DFT results

Task: estimate the r2SCAN+rVV10 result for Cu2ZrBr6 [#148].
Answer: calculated band gap 1.47 eV

Task: estimate the DFT (r2SCAN) result for Sr2PtTeO6 [#12].
Answer: shear modulus 48.0 GPa, Young's modulus 128 GPa, Poisson ratio 0.33, density 7.10 g/cm³, hydrostatic bulk modulus 121 GPa and universal anisotropy index 2.2

Task: estimate the HSE06+D3 result for Be2TeSe [I-42d].
Answer: calculated least direct gap 2.82 eV, calculated band gap with spin-orbit coupling 2.60 eV, density 4.99 g/cm³ and energy above competing phases 25 meV/atom

Q: What does DFT (r2SCAN) give for TaCoAs2(10-13) surface [#194] (spin-unpolarized)?
A: The surface energy is 1.52 J/m².